- Ba5SrAs4 in Immm: HSE calculated bandgap 0.24 eV
- ordered Mo$_{0.75}$W$_{0.25}$Te$_{2}$ in Imm2, -1.6% [100] uniaxial strain: LDA (remark: doubtful) directionally averaged hole effective mass (harmonic mean) 1.502 m0
- Sb$_{2}$S$_{3}$ (antimony(III) sulfide) in P2$_{1}$/m, (21-1) surface, terminated by Sb$_{2}$S$_{3}$ over Sb$_{2}$S$_{3}$: r2SCAN+rVV10 surface relaxation Δz of the outer Sb atoms (relative to the slab center, outward positive) -0.07 Å
- Sr$_{2}$TaMoO$_{6}$ in P2$_{1}$/c: r2SCAN+U shifted to the HSE06 gap calculated energy difference ΔE (absorption onset minus band gap) 1.03 eV, direct absorption onset at α = 10 μm⁻¹ 3.09 eV, absorption coefficient at 589 nm from direct transitions 0.00 per μm, ideal solar cell efficiency for a 0.5 μm thick absorber with direct absorption only 4.6 %
- CrH$_{2}$C$_{4}$PO$_{4}$ in Cmce: r2SCAN+rVV10 energy spacing of the two uppermost valence bands 0.00 eV
- ordered W$_{0.75}$Mo$_{0.25}$Se$_{2}$ in P-6m2: r2SCAN+rVV10 lowest zone-center optical phonon frequency (negative if imaginary) 15.26 1/cm
- Hg2(H4TeO6)(H6TeO6)·2H2O in P-1, (010) surface, ending in O over H (out of HO), H, O (out of HO), O, H (out of HO), H2Te, O (out of HO) and O and, on the other side, ending in H (out of HO) over O (out of HO), H (out of HO), H, O (out of HO) and O: r2SCAN+rVV10 average tensile surface stress (τ$_{11}$ + τ$_{22}$)/2 0.4 N/m
- PtNi$_{2}$Ge$_{3}$ in P4/mmm: r²SCAN (remark: without LO-TO splitting) ω$_{max}$(Γ) 190 1/cm
- Pb(111)–1L MoSSe (S side down) interface: r2SCAN+rVV10 with HSE06 band edges (remark: this method failed a lab check: a barrier's change between two contacts, against spectra) Φ$_{Bn}$ 0.242 eV, Φ$_{Bp}$ 1.71 eV
- K2TiSi3O9 in P63/m: HSE calculated bandgap 5.18 eV
- CsErCdTe$_{3}$ in Cmcm: r2SCAN+rVV10 with HSE06 band edges p-type Fermi-level pinning energy relative to the valence band maximum -0.33 eV, E$_{C}$ − E$_{F}$ at the n-type dopability limit 0.46 eV
- Cu$_{5}$Al$_{3}$ in P3m1: GGA-PBEsol lowest zone-center optical phonon frequency (negative if imaginary) 49.31 1/cm
- Zr$_{3}$SnO$_{8}$ in P-43m, holes: HSE06 with spin–orbit coupling Seebeck coefficient S at T = 600 K and doping concentration 1e+18 cm⁻³ 882 μV K⁻¹, Seebeck coefficient S at T = 600 K and doping concentration 1e+19 cm⁻³ 684 μV K⁻¹, Seebeck coefficient S at T = 600 K and doping concentration 1e+20 cm⁻³ 485 μV K⁻¹, Seebeck coefficient S at T = 600 K and doping concentration 1e+21 cm⁻³ 286 μV K⁻¹
- InBr$_{2}$ (indium(II) bromide) in Pnna: r2SCAN+rVV10 heat of formation -0.89 eV/atom
- HfZn8 in I4/mmm: r²SCAN ε$_{2}$^inter(3 eV) 19, ε$_{2}$^inter(5 eV) 6.1
- CaMg$_{9}$Au$_{2}$ in I4$_{1}$/amd: r²SCAN hyperbolic window width 0.00 eV, average interband ε₂ between 800 and 2500 nm 59
- Ga$_{4}$BiAs$_{3}$ in P-43m: r2SCAN+rVV10 B/G ratio 1.63, v$_{l}$ 4.40 km/s, speed of sound (transverse waves) 2.56 km/s, mean sound velocity v$_{m}$ 2.84 km/s, Debye temperature 290 K, minimum lattice thermal conductivity 0.63 W/m-K
- ordered Cd$_{0.5}$Zn$_{0.5}$Se in P-4m2, Cd$_{i}$: HSE (remark: further charges may be stable) double donor level (+/2+) above E$_{v}$ 1.77 eV, double donor level (+/2+) below E$_{c}$ 0.07 eV, donor level (0/+) above E$_{v}$ 1.82 eV, donor level (0/+) below E$_{c}$ 0.02 eV
- SrBi$_{5}$O$_{9}$ in P1: r2SCAN+rVV10 and HSE06 (remark: signs depend on the cell's orientation) piezoelectric constant e$_{21}$ -0.42 C m⁻², piezoelectric constant e$_{22}$ 0.55 C m⁻², piezoelectric constant e$_{23}$ -0.06 C m⁻², piezoelectric constant e$_{24}$ 0.54 C m⁻², piezoelectric constant e$_{25}$ -0.02 C m⁻², piezoelectric constant e$_{26}$ 0.08 C m⁻²
- B2 dysprosium monoantimonide: r2SCAN+rVV10 plasma energy 3.91 eV, root-mean-square Fermi velocity 5.68 ×10⁵ m/s, product of resistivity and mean free path 19.7 ×10⁻¹⁶ Ω m²
- (10-1)-oriented Sr$_{2}$DyRuO$_{6}$ surface in P2$_{1}$/c, terminated by O over O and O, from the bulk band edges: HSE (remark: 4f levels left out) surface electron affinity χ 3.94 eV
- ScInTeO$_{6}$ in P312: r²SCAN Sc 3d orbital occupancy per atom 1.1, band center ε_3d − E$_{VBM}$ of occupied Sc states -2.69 eV, In 5s orbital occupancy per atom 0.5, band center ε_5s − E$_{VBM}$ of occupied In states -4.83 eV, In 5p orbital occupancy per atom 0.7, band center ε_5p − E$_{VBM}$ of occupied In states -3.17 eV
- Gd2O2Se in P-3m1, at 300 K: r²SCAN 50% quantile of the κ$_{L}$-weighted phonon frequency distribution for a 100 nm grain size 89 1/cm, 90% quantile of the κ$_{L}$-weighted phonon frequency distribution for a 100 nm grain size 145 1/cm
- AlInSi$_{2}$O$_{7}$ in C2: vdW-DF-cx excess enthalpy over a mechanical mixture of C2/m In$_{2}$Si$_{2}$O$_{7}$ and C2/m Al$_{2}$Si$_{2}$O$_{7}$ -14.85 meV/atom